First-principles data

r2SCAN+U run on NiSnF4 [P-1] finished: mass density = 5.24 g/cc, signed distance to the hull of all other phases (positive above) = 22 meV/atom
r2SCAN meta-GGA run on Sb2O3F4 [C2/c] finished: mass density = 5.13 g/cc, signed distance to the hull of all other phases (positive above) = 6 meV/atom, crystal binding energy relative to isolated atoms = 3.85 eV per atom